Computed values

1. LaRh₂Al₉ (P6/mmm, hexagonal): r2SCAN Vzz(La) -4.10 ×10²¹ V/m², electric field gradient asymmetry η at the lanthanum nucleus 0.00, La quadrupolar coupling constant CQ (absolute value) 20.4 MHz, maximum lanthanum nuclear quadrupole resonance (NQR) frequency 4.37 MHz, Vzz(Rh) -3.84 ×10²¹ V/m², electric field gradient asymmetry η at the rhodium nucleus 0.00
2. La₂NiRh₂Si₃ (Amm2, orthorhombic): r2SCAN plasma frequency ωp 3.17 eV, RMS Fermi velocity 3.90 ×10⁵ m/s, λ × ρ0 21.1 ×10⁻¹⁶ Ω m², smallest intraband plasma frequency 2.73 eV, largest principal value of ωp 3.57 eV, figure of merit ρλ along the optimal transport axis 18.8 ×10⁻¹⁶ Ω m²
3. Tb₄GeSi₃ (Pmm2, orthorhombic): r2SCAN average volume per atom 22.1 Å3/atom
4. Hf₃PN₆ (Cmc2₁, orthorhombic), n-type conduction: r²SCAN+SOC (remark: The undoped crystal's own electrons and holes change the coefficient by 10 μV/K or more up to 10²¹ per cm³ at 300 K, up to 10²¹ at 600 K and up to 10²¹ at 900 K, and the second set's often at heavier doping and lower temperature too. Those values, of which some even have their sign reversed, hang on the overlap, and on giving electrons and holes the same relaxation time. r2SCAN can close a real gap. HSE06 gives these bands no gap) Seebeck coefficient at 900 K and a carrier concentration of 1e+18 cm⁻³ -3 uV/K, Seebeck coefficient at 900 K and a carrier concentration of 1e+19 cm⁻³ -3 uV/K, Seebeck coefficient at 900 K and a carrier concentration of 1e+20 cm⁻³ -3 uV/K, Seebeck coefficient at 900 K and a carrier concentration of 1e+21 cm⁻³ 2 uV/K
5. BaMg2Sn2 (P4/nmm): r2SCAN imaginary dielectric function ε2 (interband only) at 0.5 eV 13, imaginary dielectric function ε2 (interband only) at 0.75 eV 7.3, imaginary dielectric function ε2 (interband only) at 1 eV 7.2, imaginary dielectric function ε2 (interband only) at 1.25 eV 12, imaginary dielectric function ε2 (interband only) at 1.5 eV 14, imaginary dielectric function ε2 (interband only) at 2 eV 22
6. ZnGa₂AlAs₄ (I4̄2m, tetragonal): r2SCAN Vzz(Zn) -0.33 ×10²¹ V/m², electric field gradient asymmetry η at the zinc nucleus 0.00, Zn quadrupolar coupling constant CQ (absolute value) 0.966 MHz, maximum zinc nuclear quadrupole resonance (NQR) frequency 0.290 MHz, Vzz(Ga) 0.27 ×10²¹ V/m², electric field gradient asymmetry η at the gallium nucleus 0.00
7. monolayer MoₓW₁₋ₓSe₂ (x = 0.5) stacked on monolayer HfS₂: r²SCAN+rVV10 interface binding energy 15.63 meV/Å², interlayer separation 3.433 Å, interface dipole -0.05 eV
8. LaHg₂ (P6/mmm, hexagonal): r2SCAN stiffness coefficient c11 125 GPa, stiffness coefficient c12 49.8 GPa, stiffness coefficient c13 43.5 GPa, stiffness coefficient c33 51.7 GPa, stiffness coefficient c44 20.4 GPa
9. TaRhGe (F4̄3m, cubic): r2SCAN ⟨V_Bader⟩(Ta) 14.8 Å^3, ⟨V_Bader⟩(Rh) 19.7 Å^3, ⟨V_Bader⟩(Ge) 17.8 Å^3
10. inverse spinel magnesium gallate (Imma, orthorhombic), Al_Mg: r²SCAN with HSE06 band edges (+1/0) thermodynamic transition level above the valence band edge 4.51 eV, (+1/0) thermodynamic transition level below the conduction band edge 0.04 eV
11. Na₃HoTm₂S₆ (C2/m, monoclinic): r²SCAN shifted to the HSE06 gap n(0) 2.21, clamped-ion dielectric permittivity ε(∞) 4.86, refractive index n (λ = 589 nm) 2.30, long-wavelength birefringence 0.111, 589 nm birefringence 0.137, Abbe number Vd 17
12. BaCd2O3 (P-3m1), on the lattice of SrCd2O3: PBEsol+D3 calculated electronic band gap 0.86 eV
13. ScCoSn (Pnma): r2SCAN mean Bader effective charge QB of Sc 1.52 e, mean Bader effective charge QB of Co -0.68 e, mean Bader effective charge QB of Sn -0.84 e
14. Mn2WO7 (P3): r²SCAN+U+rVV10 heat of formation -1.92 eV/atom
15. GaH₂Cl₃ (Cmcm, orthorhombic): r²SCAN+rVV10 energy above the convex hull 32 meV per atom, cohesive energy per atom 2.82 eV/atom, crystallographic density Dx 2.43 g/cm³
16. MgCd₂SSe₂ (P3m1, trigonal): WC (remark: doubtful: the gap is so narrow that the bands may be inverted) hole effective mass (harmonic mean over directions) 0.561 mₑ
17. ThNiSi₃ (Cmmm, orthorhombic): r2SCAN calculated electronic band gap 0.00 eV
18. BePbSb2 (I-42d), +1% biaxial strain in the (100) plane: r²SCAN+D3(BJ) electronic DOS in a window of about ±0.2 eV centered on the Fermi energy 0.101 states/eV per atom, total energy per atom referenced to zero strain 1.285 meV per atom, average in-plane stress (σxx + σyy)/2 (tensile > 0) 0.719 GPa
19. BiPdPtO₆ (P3̄1c, trigonal): HSE06 calculated band gap with SOC 0.00 eV
20. In₇GaP₈ (F4̄3m, cubic), free holes: r²SCAN+SOC (remark: The undoped crystal's own electrons and holes change the coefficient by 10 μV/K or more up to 10¹⁸ per cm³ at 900 K, and the second set's often at heavier doping and lower temperature too. Those values hang on the gap, and on giving electrons and holes the same relaxation time. r2SCAN usually makes a gap too narrow. HSE06 gives these bands a gap of 1.42 eV) Seebeck coefficient at 300 K and a carrier concentration of 1e+18 cm⁻³ 520 uV/K, Seebeck coefficient at 300 K and a carrier concentration of 1e+19 cm⁻³ 326 uV/K, Seebeck coefficient at 300 K and a carrier concentration of 1e+20 cm⁻³ 158 uV/K, Seebeck coefficient at 300 K and a carrier concentration of 1e+21 cm⁻³ 48 uV/K
21. Ta₃Se₄S₂ (P3m1, trigonal): r²SCAN+rVV10 ρλ product along the least favorable axis 110 ×10⁻¹⁶ Ω m², current spin polarization 16 %
22. Rb2VI4Cl2 (C2/m): r²SCAN+U+rVV10 crystallographic density Dx 4.21 g/cm³, formation energy with respect to competing phases 82 meV per atom
23. La4Co2Cd3 (P2/m): r2SCAN partial DOS of La 5d states at EF per eV and La atom 0.87, partial DOS of La 4f states at EF per eV and La atom 0.11, partial DOS of Co 3d states at EF per eV and Co atom 0.51, partial DOS of Cd 4d states at EF per eV and Cd atom 0.010
24. HfFe₄Al₈ (I4/mmm, tetragonal), Mn_Fe, 6.25% Mn: r2SCAN a 8.581 Å, lattice parameter c 4.952 Å, mean dopant-site bond length (CN = 10) 2.542 Å, ΔV_atom/V_atom 0.482 %
25. ScTaGe (P4/nmm, tetragonal): r2SCAN Vzz(Sc) -2.82 ×10²¹ V/m², electric field gradient asymmetry η at the scandium nucleus 0.00, Sc quadrupolar coupling constant CQ (absolute value) 15.0 MHz, maximum scandium nuclear quadrupole resonance (NQR) frequency 3.22 MHz, Vzz(Ta) 7.82 ×10²¹ V/m², electric field gradient asymmetry η at the tantalum nucleus 0.00
26. NbAl (Cmmm, orthorhombic): r2SCAN lightness in the CIE L*a*b* color space 77, CIELAB red-green coordinate a* 2, colour coordinate b* 6, chroma in the CIE L*a*b* colour space 7
27. NbS2 (R3m): r²SCAN+rVV10 vertical distance between the top and bottom atoms of a layer 3.12 Å, strain ε of the layer when freed from the bulk 0.0 %, layer-to-layer distance in the crystal 6.13 Å, nearest atom-pair distance across the interlayer gap 3.57 Å
28. C₂₆H₂₆O₂N₁₀S₁₄ (P1̄, triclinic): HSE06+D3 calculated electronic band gap 1.98 eV
29. MgYAgCu (F-43m), neutral Mg vacancy, 32-atom cell, from the pure elements: LDA (remark: doubtful: it includes the strain energy of another functional's geometry) formation energy 2.40 eV
30. Ca₂Mg(NO₃)₆·12H₂O (R3̄, rhombohedral): r²SCAN+rVV10 density-of-states mass of conduction electrons 18 mₑ, effective density of states in the conduction band at 300 K 1.9e+21 cm^-3, E_CB2 − E_CB1 0.00 eV, density-of-states mass md* for holes 36 mₑ, Nv at 300 K 5.5e+21 cm^-3, splitting of the top two valence bands 0.00 eV
31. ScRuGa (P6̄2m, hexagonal): r2SCAN ħω_p (intraband, unscreened) 2.48 eV, smallest principal Drude plasma energy ħω_p 2.05 eV, lowest plasmon excitation energy 14.65 eV, solar absorptance αs (opaque) 48 %, VLT (10 nm film) 21 %, width of the photon-energy range with hyperbolic dispersion 0.00 eV
32. Sr₂NpO₄ (Pbam, orthorhombic): r2SCAN m(Np) 2.56 Bohr magnetons